formula  space group  method  unit cell volume (36 atoms) [Å³]
Hf2TiO6  P21/c  r2SCAN  400.0